DFT results

Within rev-vdW-DF2, orthorhombic WRuIr2 [Amm2] is found to have a cell volume V of 229.8 Å³, a number of atoms in the cell of 16 and a volume per atom of 14.36 Å³. BaAlAs2O8 [P-3m1] was studied in MACE-MPA-0 (machine-learned potential), where its cell volume V (Z = 1) equals 188.6 Å³. Within PET-OMat-S (machine-learned potential), tetragonal Y8Si5C [I-4] is found to have a cell volume V (28 atoms) of 650.4 Å³. CoNi3B2 [Fmm2] was studied in SevenNet-l3i5 (machine-learned potential), where its cell volume V (Z = 4) equals 209.4 Å³. Within PBE, EuGa [C2/m] is found to have a cell volume V of 416.3 Å³, a number of formula units Z of 8 and a volume per atom of 26.02 Å³. tetragonal NaMn5Ir4As [P4/nmm] was studied in r2SCAN, where its cell volume V equals 664.0 Å³ and its number of formula units Z equals 4. tetragonal NaCu2Ta4O12 [P-4m2] was studied in r2SCAN, where its cell volume V (Z = 2) equals 435.1 Å³ and its volume per atom equals 11.45 Å³. Within PET-MAD-S 1.6 (machine-learned potential), monoclinic Sn2HfGeAs4 [Cm] is found to have a cell volume V (Z = 2) of 471.8 Å³.